First-principles data

r2SCAN+rVV10 gives amorphous C-H-B-N (24 at.% H, 20 at.% B and 18 at.% N, balance C, density 3.118 g/cm³) (remark: a learned potential made the glass; the glass is under strong stress) an electronic dielectric constant of 7.59 and a static dielectric constant (electronic + ionic) of 10.0. DFT-HSE06 predicts that MgScCu4 in F-43m (+2% uniaxial strain along [111], other dimensions held) has a calculated band gap Eg of 0.00 eV. r2SCAN with HSE06 band edges gives Ni on Zn's site in Zn2GeSiN4 in I-4 (site 2c at 0 0.5 0.25) a no. of unpaired e⁻ (charge +1) of 3, a no. of unpaired e⁻ (charge 0) of 2 and a no. of unpaired e⁻ (charge -1) of 1. r2SCAN+U shifted to the HSE06 gap gives Li2FeSiO4 in Pmn21 a lowest photon energy with direct absorption coefficient α_dir ≥ 1 μm⁻¹ of 3.95 eV, a calculated absorption onset relative to the band gap of 0.23 eV, a lowest photon energy with direct absorption coefficient α_dir ≥ 10 μm⁻¹ of 6.42 eV, a direct-transition absorption coefficient α(589 nm) of 0.00 per μm and an ideal solar cell efficiency for a 0.5 μm thick absorber with direct absorption only of 0.1 %. r2SCAN+rVV10 gives Rb4La3AcTe8 in R-3m a Rb 4p PDOS per atom integrated over occupied states of 6.0, a VBM-referenced center of mass of the occupied Rb 4p partial DOS of -10.66 eV, a La 5d PDOS per atom integrated over occupied states of 1.8, a La 4f PDOS per atom integrated over occupied states of 0.2, a VBM-referenced center of mass of the occupied La 4f partial DOS of -0.64 eV and an Ac 6d PDOS per atom integrated over occupied states of 1.9. DFT-HSE06 predicts that Eu₂PdH₆ in I4/mmm has a calculated band gap Eg of 0.00 eV. DFT-r2SCAN predicts that LiSr₂CoN₂ in P4₂/mnm (at 300 K) has a lattice heat conductivity of 9.0 W/m-K, a lattice thermal conductivity without isotope scattering of 9.1 W/m-K, a lattice thermal conductivity of a polycrystal with 100 nm grains of 6.0 W/m-K, a thermal diffusivity of the lattice of 4.6 mm²/s, a CV/V of 1.98 MJ/(m³ K) and a Cv-weighted anharmonic phonon linewidth as % of frequency of 1.6. r2SCAN+rVV10 gives La₃IrS₂ in I4/mmm a B0 of 80 GPa. DFT-r2SCAN gives the Lu(Hf)-S(O) complex in monoclinic hafnium dioxide (remark: the host may rearrange around Lu_Hf–S_O(+5); Lu_Hf–S_O(+5) may not be converged; the host may rearrange around S_O(+6); S_O(+6) may not be converged; a level of Lu_Hf–S_O may be missing) an association energy (isolated defects minus complex) for Lu(Hf)′ + S(O)•••••• ⇌ (Lu(Hf)-S(O))••••• of 1.74 eV. r2SCAN+rVV10 predicts that NbMo2Te4Se2 in R3m has an electric field gradient (EFG) Vzz at niobium nuclei of -7.55 ×10²¹ V/m², an asymmetry parameter of the electric field gradient at Nb of 0.02, a magnitude of e²qQ/h at the Nb site of 58.4 MHz and a highest ν_NQR(Nb) of 9.73 MHz. r2SCAN shifted to the HSE06 gap predicts that Er₂SiO₄S in Cmce has an index of refraction for a-polarized light (589 nm) of 2.10, a real part of the refractive index for E ∥ b at 589 nm of 2.04 and a refractive index along the c axis at 589 nm of 2.04. r2SCAN+rVV10 predicts that CrV₂Te₆ in C2/m has an abs(m_spin) on Cr (SOC) of 2.99 μB, an abs(m_spin) on V (SOC) of 1.56 μB, an abs(m_spin) on Te (SOC) of 0.15 μB and a total spin moment (SOC included) of 5.37 μB per formula unit.